DFT results

[DFT-PBE] CaLaScO4 (space group C2/m): volume of the conventional unit cell = 404.3 Å³, number of formula units Z = 4, volume per atom = 14.44 Å³
[hybrid DFT (HSE06)] LiSrAs (space group Pnma): volume of the conventional unit cell (Z = 4) = 277.6 Å³
[DFT (LDA)] Ni₄GeSi₃ (space group R3): unit cell volume (hexagonal axes) = 268.0 Å³, number of formula units Z = 3
[r²SCAN+rVV10] alpha-GaGeTe: cell volume V (hexagonal axes, 18 atoms) = 499.1 Å³
[GFN1-xTB (tight binding)] SiGe (space group Pm): cell volume = 184.8 Å³, number of formula units Z = 4
[hybrid DFT (HSE06)] K2HgSe (space group Fm-3m): cell volume = 518.2 Å³, number of formula units Z = 4
[HSEsol] EuZn₃In (space group I4mm): volume of the conventional unit cell = 213.1 Å³, number of atoms in the cell = 10
[DFT (r2SCAN)] LaCuMgSe₃ (space group P2₁/m): volume of the unit cell (12 atoms) = 276.0 Å³